Calculated properties

BaCo2(AsO4)2 (R-3), (0001) surface, ending in half a plane of Ba over O, from the bulk band edges
functional: r2SCAN+U
surface electron affinity: 1.61 eV

Au3In2Sn2 (C2/m, monoclinic)
functional: r2SCAN
width of hyperbolic range: 0.00 eV
mean interband ε2 from 800 to 2500 nm: 64

Ag2PdGaF6 (P-1, triclinic)
functional: r2SCAN
electron density of states mass: 0.80 m_e
effective density of conduction states at 300 K: 1.8e+19 per cm³
distance to the next conduction band of its spin: 0.65 eV
hole mass: 6.3 m_e
hole density of states mass: 6.4 m_e
effective density of valence states at 300 K: 4.1e+20 per cm³

CaAu2Zn2 (P4/nmm, tetragonal)
functional: r2SCAN
nearest neighbours (Au–Zn): 2.50 Å
nearest neighbours (Ca–Zn): 3.28 Å

C3H5NSe2 (P-1, triclinic)
functional: HSE06+BSE
binding energy of the lowest direct exciton: 1.611 eV
energy of the lowest bright exciton: 2.702 eV

La2Zr2O7(110) [Fd-3m]/Au(111) [Fm-3m] interface
functional: r2SCAN+rVV10
remark: an idealized interface; this method failed its lab check
inverse interface capacitance with relaxed ions: 3.8 m²/F
added equivalent oxide thickness with relaxed ions: 1.3 Å

WRh3 (P63/mmc, hexagonal), point defect Mo_W, 1 of 6 replaced
functional: HISS
density of states within about 0.4 eV of the Fermi level: 0.500 states/eV per atom

a-SiNO (atomic ratio Si:N:O = 40:40:20), point defect Br_O, site-averaged
functional: HSE06
remark: this method missed its lab check in oxides; a learned potential made the glass; only 2 of 6 sites gave a value
vertical level above valence band (charge +1 to 0): 4.23 eV
vertical level below conduction band (charge +1 to 0): 0.40 eV
vertical level above valence band (charge -1 to 0): 1.17 eV
vertical level below conduction band (charge -1 to 0): 3.79 eV

KGaSn (P63/mmc, hexagonal)
functional: PET-MAD-S 1.6+D3(BJ) (machine-learned potential)
elastic constant C44: 13.16 GPa
Poisson's ratio (Hill average): 0.204
longitudinal speed of sound in a polycrystal: 3.639 km/s
transverse speed of sound in a polycrystal: 2.219 km/s
elastic Debye temperature: 230.4 K

VInSn4 (P4/mcc, tetragonal)
functional: r2SCAN
remark: The state that began with all its spins parallel has lost its moments, and lies 100 meV per spin above this order in r2SCAN, which is far less than parallel spins do in the model. So its spins don't follow the model, and none of these values can be relied on
mean field temperature: 1170 K
Curie Weiss temperature: -1250 K
magnon bandwidth: 374 meV
fastest magnon speed: 180 km/s

MgZnHg2SeTe3 (Pmm2, orthorhombic)
functional: r2SCAN
volume: 31.6 Å³ per atom

BaBi4O6Br2 (I4/mmm, tetragonal), n-type carriers
functional: r2SCAN + spin-orbit coupling
remark: The undoped crystal's own electrons and holes change the coefficient by 10 μV/K or more up to 10²⁰ per cm³ at 300 K, up to 10²⁰ at 600 K and up to 10²⁰ at 900 K, and the second set's often at heavier doping and lower temperature too. Those values hang on the overlap, and on giving electrons and holes the same relaxation time. r2SCAN can close a real gap
Seebeck coefficient at 900 K (doping 1e+18 per cm³): -16 μV/K
Seebeck coefficient at 900 K (doping 1e+19 per cm³): -16 μV/K
Seebeck coefficient at 900 K (doping 1e+20 per cm³): -19 μV/K
Seebeck coefficient at 900 K (doping 1e+21 per cm³): -36 μV/K

Zn5CN2 (P-4m2, tetragonal)
functional: r2SCAN+rVV10
net moment: 0.00 μB per atom

Zr4O5N2 (I4cm), holes
functional: r2SCAN + spin-orbit coupling
Seebeck coefficient at 900 K (doping 1e+18 per cm³): 757 μV/K
Seebeck coefficient at 900 K (doping 1e+19 per cm³): 559 μV/K
Seebeck coefficient at 900 K (doping 1e+20 per cm³): 360 μV/K
Seebeck coefficient at 900 K (doping 1e+21 per cm³): 157 μV/K

BaPt3Cu2 (P6/mmm, hexagonal)
functional: PBEsol
resistivity at 300 K: 21.7 μΩ cm

ZnTa2O6 (P321)
functional: r2SCAN
cohesive energy with spin-orbit coupling: 6.50 eV/atom

La2Ru2Cu (C2/c)
functional: r2SCAN
resistivity times mean free path along worst axis: 50.9 ×10⁻¹⁶ Ω m²

NaY3SiS7 (P63, hexagonal), T/K = 300
functional: r2SCAN
median free path (heat carriers): 30 nm
median speed (heat carriers): 3.0 km/s
median lifetime (heat carriers): 8.1 ps

thortveitite-type lutetium pyrosilicate, +3% equibiaxial strain in (100)
functional: PBEsol
remark: without LO-TO splitting
top optical phonon: 1079 cm⁻¹

K2MnSb2Se6 (C2/m, monoclinic)
functional: r2SCAN+rVV10
site moments (Mn): 3.80 μB

NiAuSn6 (R-3, rhombohedral)
functional: r2SCAN
field gradient Vzz (Ni): -0.64 ×10²¹ V/m²
field gradient's asymmetry (Ni): 0.00
quadrupole coupling size (Ni): 2.49 MHz
highest NQR line (Ni): 1.24 MHz
field gradient Vzz (Sn): -15.9 ×10²¹ V/m²
field gradient's asymmetry (Sn): 0.29

Cu2CdSnS4(001) [I-42m]/CaMg2Bi2(0001) [P-3m1] interface
functional: r2SCAN+rVV10
work of separation: 0.70 J/m²
shortest distance across: 2.52 Å

Cs6OCl4 (R-3c), holes
functional: r2SCAN + spin-orbit coupling
remark: The holes are so heavy that they may hop rather than move in bands, which the calculation assumes
Seebeck coefficient at 300 K (doping 1e+18 per cm³): 804 μV/K
Seebeck coefficient at 300 K (doping 1e+19 per cm³): 606 μV/K
Seebeck coefficient at 300 K (doping 1e+20 per cm³): 407 μV/K
Seebeck coefficient at 300 K (doping 1e+21 per cm³): 204 μV/K

CdPbSeTe (P3m1, trigonal), pressure: 3 GPa
functional: PET-OMat-S+D3(BJ) (machine-learned potential)
volume: 30.2 Å³ per atom